## Ag3HfBr2F6 (C2/m, No. 12)
r2SCAN results
net spin moment with SOC: 0.92 μB per formula unit

## BiCdS2Br (C2/m), Fe on Cd's site, site 2a at 0 0 0, in the growth that favours it most
r2SCAN with HSE06 band edges results
formation energy at the VBM for charge state -2: 5.67 eV

## MgTeO4 (P2/c, No. 13), Sm dopant on a Mg site
r2SCAN with HSE06 band edges results
remark: further charges may be stable
N_unpaired (excluding 4f, q = +1): 0.00
N_unpaired (excluding 4f, q = 0): 1

## Pd8PtZn2 (C2/m, No. 12)
r2SCAN results
plasma frequency: 3.51 eV
Fermi velocity v_F (rms): 2.54 ×10⁵ m/s
ρ_0 × λ: 12.7 ×10⁻¹⁶ Ω m²
minimum plasma energy ħω_p: 3.08 eV
max. plasma freq.: 3.84 eV
electrical resistivity times electron mean free path (ρ·λ) for transport along the best axis: 11.3 ×10⁻¹⁶ Ω m²

## Sn3InO (Pm-3m), -2% biaxial strain in the (001) plane
HSE06 results
remark: without LO-TO splitting
highest optical phonon frequency at Γ: 99 cm⁻¹

## SrCoNiAs2 (I-4m2)
r2SCAN results
average net Bader charge per Sr atom: 1.42 e
average net Bader charge per Co atom: 0.17 e
average net Bader charge per Ni atom: 0.00 e
average net Bader charge per As atom: -0.80 e

## HfGaAl6 (Cmmm, No. 65)
r2SCAN results
C11: 150 GPa
C12: 74.9 GPa
C13: 83.0 GPa
C22: 174 GPa
C23: 40.1 GPa
C33: 135 GPa

## In2Ga3As5 (Imm2)
HSE06 results
E_f: -0.41 eV/atom

## NiPd2 (C2/m, No. 12)
r2SCAN results
mean Bader basin volume V_Bader of Ni: 10.9 Å3
mean Bader basin volume V_Bader of Pd: 15.3 Å3

## TiAu6In2 (C2/m)
r2SCAN results
ε″ (interband, 0.5 eV): 74
ε″ (interband, 0.75 eV): 55
ε″ (interband, 1 eV): 41
ε″ (interband, 1.25 eV): 33
ε″ (interband, 1.5 eV): 34
ε″ (interband, 2 eV): 29

## Cd2PAt (I-42d)
PET-MAD-S 1.6+D3(BJ) (machine-learned potential) results
remark: without LO-TO splitting
highest optical phonon frequency at Γ: 359 cm⁻¹

## La8RhIr4 (R-3m, No. 166)
r2SCAN results
net spin moment with SOC: 0.59 μB per formula unit

## NaYMgWO6 (P2_1, No. 4)
r2SCAN results
strongest infrared line wavenumber: 356 cm⁻¹
IR intensity of the most intense mode: 839 km/mol
IR intensity summed over all modes: 8889 km/mol
highest polar LO phonon frequency: 893 cm⁻¹

## Mg2ZrPd (P4/mmm, No. 123)
LDA results
atomic volume: 17.9 Å^3/atom

## La5Au2Ga (I4/mcm, No. 140)
r2SCAN results
resistivity–mean free path product along the worst axis: 26.2 ×10⁻¹⁶ Ω m²
current spin polarization: -3 %

## W2Mo2Ru3Pt (Cmm2)
optB88-vdW results
calculated band-gap energy: 0.00 eV

## V2Rh3Ir3 (Pmmm)
r2SCAN results
intensity reflection coefficient at 450 nm: 76 %
intensity reflection coefficient at 550 nm: 72 %
intensity reflection coefficient at 633 nm: 70 %
intensity reflection coefficient at 650 nm: 69 %

## NiPtO3 (R-3, No. 148), 300 K
r2SCAN+U results
lattice thermal conductivity: 26 W/(m K)
isotopically pure lattice thermal conductivity: 27 W/(m K)
lattice thermal conductivity at a grain size of 100 nm: 12 W/(m K)
lattice heat diffusivity: 9.1 mm²/s
heat capacity at constant volume (C_v): 2.89 MJ/(m³ K)
C_v-weighted anharmonic phonon linewidth as % of frequency: 0.74

## ZnCrRhO4 (Imma), at 300 K
r2SCAN+U results
lattice contribution to the thermal conductivity parallel to a: 47 W/(m K)
lattice thermal conductivity along the b axis: 54 W/(m K)
c-axis phonon thermal conductivity k_ph: 48 W/(m K)

## BiCuOSe (bismuth copper selenium oxide) (P4/nmm, No. 129)
r2SCAN shifted to the HSE06 gap results
n(0): 3.32
high-frequency dielectric constant ε_∞: 11.0
refractive index at a wavelength of 589 nm: 4.22
long-wavelength refractive-index anisotropy: 0.151
birefringence Δn at 589 nm: 0.065
direct absorption onset at α = 1 μm⁻¹: 1.27 eV

## C12H16N2O4 (P2_1/c, No. 14)
HSE06 results
calculated minimum direct band gap: 4.37 eV
calculated band gap including spin-orbit coupling: 4.37 eV

## hexagonal-diamond germanium(10-11) (P6_3/mmc, No. 194), Ge-terminated, with Ge and Ge beneath
r2SCAN results
E_surf: 1.29 J/m2
observed: Ge (Fd-3m): surface energy 1.06 J/m² ({111} implied)

## Y2Sc4As3Te3 (P-1)
MACE-MPA-0 (machine-learned potential) results
polycrystalline transverse sound velocity: 2.811 km/s
Debye temperature from elastic wave velocities: 319.9 K

## Ti3V2O9 (C2/c, No. 15)
Meep, on r2SCAN+U with the gap of HSE06 results
WGP extinction ratio at 248 nm: 18.4 dB
TM transmittance of the wire-grid polarizer at 248 nm: 47 %